Computed values

Within rev-vdW-DF2, α-W is found to have a conventional cell volume (2 atoms) of 31.86 Å³.

Within r2SCAN, Zr2Al3 (space group No. 43) is found to have a conventional cell volume of 744.8 Å³ and a number of formula units Z of 8.

Tl2Y2UTe6 (space group No. 12) was studied in r2SCAN+rVV10, where its conventional cell volume equals 808.3 Å³ and its number of atoms in the cell equals 22.

Mn2TaAs2F3 (space group No. 8) was studied in r2SCAN+rVV10, where its conventional cell volume (16 atoms) equals 260.3 Å³.

Within r2SCAN, La6Fe9Al4As (space group No. 140) is found to have a conventional cell volume of 1622 Å³, a number of atoms in the cell of 80 and a volume per atom of 20.28 Å³.

Within r2SCAN, Zr3RhIr2In3 (space group No. 189) is found to have a conventional cell volume (9 atoms) of 169.2 Å³ and a volume per atom of 18.80 Å³.

ZnCN2 (space group No. 131) was studied in HSE06, where its conventional cell volume equals 156.9 Å³ and its number of atoms in the cell equals 8.

Pt3S2Se2Te2 (space group No. 156) was studied in r2SCAN+D3(BJ), where its conventional cell volume (9 atoms) equals 191.0 Å³ and its volume per atom equals 21.23 Å³.

GaBr3 (space group No. 14) was studied in r2SCAN+rVV10, where its conventional cell volume (Z = 4) equals 505.1 Å³ and its volume per atom equals 31.57 Å³.

Within PET-OMAD-S (machine-learned potential), PdAg7 (space group No. 225) is found to have a conventional cell volume (Z = 4) of 521.7 Å³.

Within r2SCAN, Sr2Ir3CuSb4 (space group No. 115) is found to have a conventional cell volume (10 atoms) of 223.3 Å³.

Within HSE06, KSrTaO4 (space group P1) is found to have a conventional cell volume (Z = 2) of 250.3 Å³.